Simulation summary

crystal	space group	case	experiment	method	remark	result
La2NiAu2	C2/m	-	-	DFT-r2SCAN	-	plasma frequency 3.17 eV; rms Fermi velocity ⟨v_F²⟩^(1/2) 4.16 ×10⁵ m/s; bulk resistivity × electron mean free path 21.5 ×10⁻¹⁶ Ω m²; lowest Drude plasma frequency 2.65 eV; ωp,max 3.65 eV; best-axis ρλ 16.2 ×10⁻¹⁶ Ω m²
bismuth oxide	P2_1/c, monoclinic	-	-	DFT-r2SCAN	-	elastic constant C11 43.2 GPa; elastic constant C12 15.1 GPa; elastic constant C13 24.3 GPa; elastic constant C22 105 GPa; elastic constant C23 34.7 GPa; elastic constant C33 64.4 GPa
HoAsO4	I41/amd	-	-	DFT-r2SCAN	-	B/G ratio 2.32; compressional wave velocity 5.98 km s⁻¹; vt 3.13 km s⁻¹; mean sound speed 3.50 km s⁻¹; characteristic Debye temperature Θ 445 K; lower limit of lattice thermal conductivity 1.2 W m-1 K-1
4H-tin diselenide	P6_3mc, hexagonal	-	SnSe2 (phase not stated): band gap 1.0 eV (single crystal, indirect, forbidden transitions, optical absorption)	r²SCAN+rVV10	-	theoretical band gap Eg 0.74 eV
SbSiTe3	R-3, rhombohedral	(10-17) surface plane, outermost layer Te, subsurface Te (out of SiTe), Si (out of SiTe), Sb, Te and Te	-	r²SCAN+rVV10	-	outward shift δz of outer Te atoms with respect to mid-slab -0.02 Å
Ca3Ge5	P-62m, hexagonal	-	-	DFT-r2SCAN	-	minimum Ge–Ge interatomic distance 2.50 Å; NN Ca–Ge separation 3.15 Å
La3Rh2Pd2Sn4	Immm	-	-	DFT-r2SCAN	-	NN Rh–Sn separation 2.60 Å; NN Pd–Sn separation 2.63 Å; NN La–Rh separation 3.35 Å; NN La–Pd separation 3.41 Å
Sc2ZnO4	R3m, rhombohedral	-	-	DFT-PBEsol	-	bulk modulus B 163 GPa
NiMnCr2O6	R3, rhombohedral	-	-	r²SCAN+U	-	cell volume per atom 9.6 Å³ per atom
MgGaSnS4	Imma	-	-	DFT-r2SCAN	-	L* 53; a* -1; colour coordinate b* -6; C* (CIELAB color) 6
TlAsO3	R-3, rhombohedral	-	-	r²SCAN+rVV10	-	electron mass m* in the basal (ab) plane 0.64 mₑ; electron effective mass along [001] 3.9 mₑ
ordered Mg0.5Hg0.5O	R-3m, rhombohedral	F on the O site	-	DFT-HSE06	-	trap level Et − Ev (+1/0) 2.05 eV; trap depth Ec − Et (+1/0) 1.16 eV; trap level Et − Ev (0/-1) 2.81 eV; trap depth Ec − Et (0/-1) 0.40 eV
Pb3Ga3Ge2SbO14	P321, trigonal	-	-	r²SCAN shifted to the HSE06 gap	-	direct optical absorption onset E_onset at 1 μm⁻¹ 4.61 eV; theoretical absorption onset relative to the band gap 0.74 eV; direct optical absorption onset E_onset at 10 μm⁻¹ 5.01 eV; 589 nm absorption coefficient due to k-conserving transitions 0.00 per μm; photovoltaic efficiency limit of a 0.5 μm film from direct optical transitions 0.0 %
C12H8N2S4	P-1, triclinic	-	-	r²SCAN+D3(BJ)	-	Hill-averaged shear modulus GH 7.87 GPa; Young's modulus (Voigt–Reuss–Hill average) 20.35 GPa; Poisson's ratio (Hill) 0.293
Li3Nd3W2O12	Ia-3d, cubic	-	-	DFT-r2SCAN	-	average QTAIM charge of Li 0.89 e; average QTAIM charge of Nd 2.24 e; average QTAIM charge of W 3.15 e; average QTAIM charge of O -1.31 e
Al3Sn(BO3)4	R32, rhombohedral	-	-	DFT-r2SCAN	-	electron mass m* in the basal (ab) plane 6.4 mₑ; electron effective mass along [001] 2.3 mₑ
WC-type chromium monocarbide	-	-	-	DFT-r2SCAN	-	NN Cr–C separation 2.03 Å
NaPbCrCl6	P-31c	-	-	r²SCAN+U+rVV10	-	me* 5.50 mₑ
LiGaW2O8	P2/c	-	-	DFT-r2SCAN	-	Fröhlich α (electrons) 5.40; e⁻ polaron binding energy 435 meV; averaged LO-phonon energy ELO 75 meV
a-Mg0.39Al0.35Si0.26O1.44	-	-	-	r²SCAN+rVV10	a learned potential made the glass; this method failed its lab check; its conductivities tend to be low	thermal conductivity at 300 K from Allen-Feldman theory 1.26 W m-1 K-1; thermal diffusivity α at 300 K 0.537 mm²/s
B2PAs	P-4m2, tetragonal	biaxially strained by -1.5% in the (100) plane	-	GFN1-xTB (tight binding)	-	total energy per atom referenced to zero strain 6.987 meV/atom; avg. in-plane stress (+ = tension) -6.094 GPa
Sr2Pt2ZnAl	Ibam, orthorhombic	-	-	DFT-r2SCAN	-	4d-projected local density of states at the Fermi level per eV per strontium atom 0.40; 5d-projected local density of states at the Fermi level per eV per platinum atom 0.20; 3d-projected local density of states at the Fermi level per eV per zinc atom 0.007; 3p-projected local density of states at the Fermi level per eV per aluminum atom 0.63
orthorhombic dicalcium germanide	-	Ge self-interstitial, Δμ at the growth limit of lowest defect ΔHf	-	r²SCAN with HSE06 band edges	-	formation energy at the VBM for charge state +2 1.82 eV; formation energy at the VBM for charge state +1 1.78 eV; formation energy at the VBM for charge state 0 1.94 eV; formation energy at the VBM for charge state -1 2.30 eV; formation energy at the VBM for charge state -2 2.83 eV
BaTi2As2O	P4/mmm, tetragonal	-	-	DFT-r2SCAN	-	cell volume per atom 20.0 Å³ per atom